First-principles data

[r²SCAN] tetragonal potassium hexafluoroniobate (P4₂/mcm, No. 132): ratio of bulk modulus to shear modulus = 5.91, compressional wave velocity = 2.97 km/s, transverse elastic wave velocity vt = 1.10 km/s, mean sound speed = 1.25 km/s, Debye temp. = 146 K, minimum phonon thermal conductivity = 0.44 W/m-K
[r²SCAN] orthorhombic HfNiP (Pnma, No. 62) (remark: metallic, and in good metals electrons carry most of the heat): ratio of bulk modulus to shear modulus = 2.08, compressional wave velocity = 5.53 km/s, transverse elastic wave velocity vt = 2.99 km/s, mean sound speed = 3.34 km/s, Debye temp. = 415 K, minimum phonon thermal conductivity = 1.1 W/m-K
[r²SCAN] monoclinic InLa₂Ru₂ (C2/c, No. 15) (remark: metallic, and in good metals electrons carry most of the heat): ratio of bulk modulus to shear modulus = 2.44, compressional wave velocity = 3.71 km/s, transverse elastic wave velocity vt = 1.91 km/s, mean sound speed = 2.14 km/s, Debye temp. = 221 K, minimum phonon thermal conductivity = 0.50 W/m-K
[r²SCAN] cubic AlMn₂Ta (Fm3̄m, No. 225) (remark: metallic, and in good metals electrons carry most of the heat): ratio of bulk modulus to shear modulus = 1.49, compressional wave velocity = 4.83 km/s, transverse elastic wave velocity vt = 2.87 km/s, mean sound speed = 3.18 km/s, Debye temp. = 388 K, minimum phonon thermal conductivity = 0.99 W/m-K
[r2SCAN+rVV10] hexagonal BaOTeZn (P6₃mc, No. 186): ratio of bulk modulus to shear modulus = 2.45, compressional wave velocity = 3.72 km/s, transverse elastic wave velocity vt = 1.91 km/s, mean sound speed = 2.14 km/s, Debye temp. = 217 K, minimum phonon thermal conductivity = 0.49 W/m-K
[r2SCAN+rVV10] orthorhombic HgO₄U (Cmmm, No. 65): ratio of bulk modulus to shear modulus = 3.39, compressional wave velocity = 3.61 km/s, transverse elastic wave velocity vt = 1.66 km/s, mean sound speed = 1.87 km/s, Debye temp. = 225 K, minimum phonon thermal conductivity = 0.63 W/m-K
[r²SCAN] tetragonal Mg₃TiZr₁₂ (P4/mmm, No. 123) (remark: metallic, and in good metals electrons carry most of the heat): ratio of bulk modulus to shear modulus = 2.04, compressional wave velocity = 4.95 km/s, transverse elastic wave velocity vt = 2.69 km/s, mean sound speed = 3.01 km/s, Debye temp. = 318 K, minimum phonon thermal conductivity = 0.72 W/m-K
[r²SCAN] rhombohedral Ga₄Rh₂RuSr (R3̄m, No. 166) (remark: metallic, and in good metals electrons carry most of the heat): ratio of bulk modulus to shear modulus = 1.84, compressional wave velocity = 4.71 km/s, transverse elastic wave velocity vt = 2.64 km/s, mean sound speed = 2.94 km/s, Debye temp. = 335 K, minimum phonon thermal conductivity = 0.82 W/m-K
[r²SCAN] orthorhombic CoGeTa (Pnma, No. 62) (remark: metallic, and in good metals electrons carry most of the heat): ratio of bulk modulus to shear modulus = 2.00, compressional wave velocity = 5.56 km/s, transverse elastic wave velocity vt = 3.04 km/s, mean sound speed = 3.39 km/s, Debye temp. = 421 K, minimum phonon thermal conductivity = 1.1 W/m-K
[r²SCAN] Mg6PdAu5 (Immm) (remark: metallic, and in good metals electrons carry most of the heat): ratio of bulk modulus to shear modulus = 2.79, compressional wave velocity = 3.75 km/s, transverse elastic wave velocity vt = 1.85 km/s, mean sound speed = 2.07 km/s, Debye temp. = 239 K, minimum phonon thermal conductivity = 0.62 W/m-K
[r²SCAN] rhombohedral AgNi₃Si₆ (R3̄m, No. 166) (remark: metallic, and in good metals electrons carry most of the heat): ratio of bulk modulus to shear modulus = 2.13, compressional wave velocity = 6.62 km/s, transverse elastic wave velocity vt = 3.56 km/s, mean sound speed = 3.97 km/s, Debye temp. = 493 K, minimum phonon thermal conductivity = 1.3 W/m-K
[r²SCAN] cubic Ga₂NiRu (Fm3̄m, No. 225) (remark: metallic, and in good metals electrons carry most of the heat): ratio of bulk modulus to shear modulus = 3.07, compressional wave velocity = 5.44 km/s, transverse elastic wave velocity vt = 2.59 km/s, mean sound speed = 2.91 km/s, Debye temp. = 371 K, minimum phonon thermal conductivity = 1.1 W/m-K
[r²SCAN] Ba4Ag2Ga (R-3m) (remark: metallic, and in good metals electrons carry most of the heat): ratio of bulk modulus to shear modulus = 1.68, compressional wave velocity = 2.66 km/s, transverse elastic wave velocity vt = 1.53 km/s, mean sound speed = 1.70 km/s, Debye temp. = 149 K, minimum phonon thermal conductivity = 0.28 W/m-K
[r²SCAN] tetragonal AlBa₂Ga₇ (P4̄m2, No. 115) (remark: metallic, and in good metals electrons carry most of the heat): ratio of bulk modulus to shear modulus = 1.50, compressional wave velocity = 4.20 km/s, transverse elastic wave velocity vt = 2.49 km/s, mean sound speed = 2.76 km/s, Debye temp. = 292 K, minimum phonon thermal conductivity = 0.64 W/m-K
[r²SCAN] monoclinic MgO₆Pb₂U (P2₁/c, No. 14): ratio of bulk modulus to shear modulus = 2.01, compressional wave velocity = 3.95 km/s, transverse elastic wave velocity vt = 2.16 km/s, mean sound speed = 2.41 km/s, Debye temp. = 296 K, minimum phonon thermal conductivity = 0.79 W/m-K
[r2SCAN+U] monoclinic Fe₄MgNiO₈ (C2/m, No. 12): ratio of bulk modulus to shear modulus = 2.41, compressional wave velocity = 7.76 km/s, transverse elastic wave velocity vt = 4.01 km/s, mean sound speed = 4.49 km/s, Debye temp. = 611 K, minimum phonon thermal conductivity = 1.8 W/m-K